{"formula": "rhombohedral Zn3IrMg2", "sg": "R-3m, #166", "xc": "DFT (r2SCAN)", "lightness in the CIE L*a*b* color space": 77, "redness (a*)": 0.00, "b*": 3, "CIELAB chroma": 3}
{"formula": "tetragonal Pd3Ni4Co", "sg": "I4/mmm, #139", "xc": "DFT (r2SCAN)", "lightness in the CIE L*a*b* color space": 87, "redness (a*)": 0.00, "b*": 3, "CIELAB chroma": 3}
{"formula": "cubic Pd6Ba5Ge6", "sg": "Im-3m, #229", "xc": "DFT (r2SCAN)", "lightness in the CIE L*a*b* color space": 71, "redness (a*)": -2, "b*": 2, "CIELAB chroma": 3}
{"formula": "rhombohedral ScBaF6", "sg": "R-3m, #166", "xc": "DFT (r2SCAN)", "lightness in the CIE L*a*b* color space": 14, "redness (a*)": 1, "b*": -6, "CIELAB chroma": 6}
{"formula": "Y2Zn4Al3", "sg": "Cmce", "xc": "DFT (r2SCAN)", "lightness in the CIE L*a*b* color space": 82, "redness (a*)": 1, "b*": 2, "CIELAB chroma": 3}
{"formula": "Ta3Au2", "sg": "I4/mmm", "xc": "DFT (r2SCAN)", "lightness in the CIE L*a*b* color space": 77, "redness (a*)": 1, "b*": -2, "CIELAB chroma": 2}
{"formula": "cubic SrBa4Sb3O12", "sg": "Im-3m, #229", "xc": "DFT (r2SCAN)", "lightness in the CIE L*a*b* color space": 37, "redness (a*)": 0.00, "b*": -5, "CIELAB chroma": 5}
{"formula": "orthorhombic AgRbCsCl4", "sg": "Cmcm, #63", "xc": "r2SCAN+rVV10", "lightness in the CIE L*a*b* color space": 27, "redness (a*)": 20, "b*": -15, "CIELAB chroma": 25}
{"formula": "tetragonal TiZrMg", "sg": "P4/nmm, #129", "xc": "DFT (r2SCAN)", "lightness in the CIE L*a*b* color space": 83, "redness (a*)": 0.00, "b*": 1, "CIELAB chroma": 1}
{"formula": "cubic Ni4Sr3Sb4", "sg": "I-43m, #217", "xc": "DFT (r2SCAN)", "lightness in the CIE L*a*b* color space": 71, "redness (a*)": -3, "b*": 6, "CIELAB chroma": 7}
{"formula": "monoclinic Al11PdY", "sg": "C2/m, #12", "xc": "DFT (r2SCAN)", "lightness in the CIE L*a*b* color space": 90, "redness (a*)": 1, "b*": 0.00, "CIELAB chroma": 1}
{"formula": "Ba2Mg4GaGe3", "sg": "P-4m2", "xc": "DFT (r2SCAN)", "lightness in the CIE L*a*b* color space": 69, "redness (a*)": -2, "b*": -9, "CIELAB chroma": 9}
{"formula": "rhombohedral Al10Mg7", "sg": "R-3m, #166", "xc": "DFT (r2SCAN)", "lightness in the CIE L*a*b* color space": 93, "redness (a*)": 0.00, "b*": 0.00, "CIELAB chroma": 0.00}
{"formula": "hexagonal BiY", "sg": "P6_3/mmc, #194", "xc": "r2SCAN+rVV10", "lightness in the CIE L*a*b* color space": 70, "redness (a*)": 0.00, "b*": -3, "CIELAB chroma": 3}
{"formula": "PdCu2Zn3", "sg": "P4/mmm", "xc": "DFT (r2SCAN)", "lightness in the CIE L*a*b* color space": 89, "redness (a*)": 4, "b*": 19, "CIELAB chroma": 20}
{"formula": "tetragonal Cu4PdLa2Ge3", "sg": "P-4m2, #115", "xc": "DFT (r2SCAN)", "lightness in the CIE L*a*b* color space": 77, "redness (a*)": 0.00, "b*": 5, "CIELAB chroma": 5}
{"formula": "CaNi4Sn12", "sg": "Im-3", "xc": "DFT (r2SCAN)", "lightness in the CIE L*a*b* color space": 85, "redness (a*)": -1, "b*": 0.00, "CIELAB chroma": 1}
{"formula": "monoclinic Al3Y2Ge2", "sg": "C2/m, #12", "xc": "DFT (r2SCAN)", "lightness in the CIE L*a*b* color space": 80, "redness (a*)": 0.00, "b*": -2, "CIELAB chroma": 2}
{"formula": "rhombohedral Bi2In15Ba2", "sg": "R-3m, #166", "xc": "DFT (r2SCAN)", "lightness in the CIE L*a*b* color space": 90, "redness (a*)": 1, "b*": -2, "CIELAB chroma": 2}
{"formula": "tetragonal Ni2EuSi2N", "sg": "I4/mmm, #139", "xc": "DFT (r2SCAN)", "lightness in the CIE L*a*b* color space": 66, "redness (a*)": 4, "b*": 6, "CIELAB chroma": 7}
{"formula": "monoclinic In4Ag2Ca3", "sg": "C2/m, #12", "xc": "DFT (r2SCAN)", "lightness in the CIE L*a*b* color space": 85, "redness (a*)": -1, "b*": 10, "CIELAB chroma": 10}
{"formula": "monoclinic InIr2La6", "sg": "C2/m, #12", "xc": "DFT (r2SCAN)", "lightness in the CIE L*a*b* color space": 79, "redness (a*)": 1, "b*": 3, "CIELAB chroma": 3}
{"formula": "ScRh2Sb", "sg": "Fm-3m", "xc": "DFT (r2SCAN)", "lightness in the CIE L*a*b* color space": 70, "redness (a*)": 4, "b*": -10, "CIELAB chroma": 11}
{"formula": "tetragonal GaTi5Sb2", "sg": "I4/mcm, #140", "xc": "DFT (r2SCAN)", "lightness in the CIE L*a*b* color space": 73, "redness (a*)": 2, "b*": 3, "CIELAB chroma": 4}
{"formula": "orthorhombic InRh4Zr3", "sg": "Pmma, #51", "xc": "DFT (r2SCAN)", "lightness in the CIE L*a*b* color space": 71, "redness (a*)": 0.00, "b*": -4, "CIELAB chroma": 4}
{"formula": "monoclinic Pd8P2Te", "sg": "C2/m, #12", "xc": "DFT (r2SCAN)", "lightness in the CIE L*a*b* color space": 76, "redness (a*)": 5, "b*": 4, "CIELAB chroma": 6}
{"formula": "rhombohedral Bi8AuPd3", "sg": "R-3, #148", "xc": "r2SCAN+rVV10", "lightness in the CIE L*a*b* color space": 86, "redness (a*)": -1, "b*": 0.00, "CIELAB chroma": 1}
{"formula": "tetragonal Zn3Pd2Nb", "sg": "P4/mmm, #123", "xc": "DFT (r2SCAN)", "lightness in the CIE L*a*b* color space": 80, "redness (a*)": 6, "b*": 7, "CIELAB chroma": 9}
{"formula": "hexagonal Bi2RhZr3Hf3", "sg": "P-62m, #189", "xc": "DFT (r2SCAN)", "lightness in the CIE L*a*b* color space": 78, "redness (a*)": -1, "b*": 7, "CIELAB chroma": 7}
{"formula": "monoclinic Ru3Ba2B5", "sg": "C2, #5", "xc": "DFT (r2SCAN)", "lightness in the CIE L*a*b* color space": 72, "redness (a*)": -1, "b*": 1, "CIELAB chroma": 2}
{"formula": "NiCu3", "sg": "C2/m", "xc": "DFT (r2SCAN)", "lightness in the CIE L*a*b* color space": 84, "redness (a*)": 0.00, "b*": 4, "CIELAB chroma": 4}
{"formula": "tetragonal PtRh2ScB", "sg": "P4/mmm, #123", "xc": "DFT (r2SCAN)", "lightness in the CIE L*a*b* color space": 80, "redness (a*)": -3, "b*": 0.00, "CIELAB chroma": 3}